| formula | symmetry | method | result |
|---|---|---|---|
| S1 Se1 W1 | R3m, No. 160 | vdW-DF-C09 | volume of the conventional unit cell (hexagonal axes) 168.1 Å³; number of formula units Z 3 |
| zinc-blende magnesium telluride | - | PBEsol | volume of the conventional unit cell 267.2 Å³; number of formula units Z 4 |
| Ga1 Li1 S1 Se1 | Cm, No. 8 | PET-OMAD-S (machine-learned potential) | volume of the conventional unit cell (16 atoms) 339.4 Å³ |
| LuGa3 | Pm-3m | rev-vdW-DF2 | volume of the conventional unit cell (Z = 1) 73.36 Å³ |
| Ca2BCF3 | P4/mbm | r2SCAN+rVV10 | volume of the conventional unit cell (56 atoms) 685.4 Å³; volume per atom 12.24 Å³ |
| Ge5 O20 Si2 Sn3 | Cmm2, No. 35 | r2SCAN | volume of the conventional unit cell (60 atoms) 586.2 Å³ |
| Ti3W2Ru | P4/mmm | r2SCAN | volume of the conventional unit cell 92.21 Å³; number of formula units Z 1; volume per atom 15.37 Å³ |
| Bi1 O6 Pb2 Sc1 | Fm-3m, No. 225 | PBE | volume of the conventional unit cell (Z = 4) 583.2 Å³ |